First-principles data

Q: What does DFT-r2SCAN give for Ge1 Ir2 Y2(001) surface [Immm, No. 71]?
A: The surface energy is 1.19 J/m².

Q: What does DFT-r2SCAN give for Al3 La1 O6(10-1) surface [C2/c, No. 15] (Al termination above 2 O)?
A: The surface energy is 0.90 J/m².

Task: estimate the DFT-r2SCAN result for Al1 Au2 Ga3(310) surface [C2221, No. 20].
Answer: surface energy 0.98 J/m²

Task: estimate the DFT-r2SCAN result for the (110) surface of PtSbAs [P213].
Answer: surface energy 1.26 J/m²

Task: estimate the r2SCAN+rVV10 result for K3 Nb1 S4(011) surface [Pnma, No. 62] (S termination above KS).
Answer: surface energy 0.31 J/m²

Q: What does DFT-r2SCAN give for the (10-11) surface of GdB2 [P6/mmm] (ending in B over Gd)?
A: The surface energy is 1.65 J/m².

Task: estimate the DFT-HSE06 result for orthorhombic plumbous chloride(100) surface (d_slab = 7.7 Å).
Answer: surface energy 0.10 J/m²

Task: estimate the DFT-r2SCAN result for K4Mo2O6S2·3H2O(110) surface [C2/c, No. 15] (H termination above O).
Answer: surface energy 0.24 J/m²

Q: What does r2SCAN+SOC give for Ca1 Sr3 Zn2(110) surface [P4/mmm, No. 123] (d_slab = 8.2 Å)?
A: The surface energy is 0.53 J/m².

Q: What does r2SCAN+rVV10 give for Bi15 Cl15 O16 Te2(001) surface [P4mm, No. 99]?
A: The surface energy is 0.27 J/m².

Task: estimate the DFT-r2SCAN result for Mg7 O32 Pb1 Sc16(100) surface [P-43m, No. 215].
Answer: surface energy 1.13 J/m²

Q: What does r2SCAN+rVV10 give for Ca1 Ga6 Te10(11-1) surface [C2, No. 5] (another termination)?
A: The surface energy is 0.41 J/m².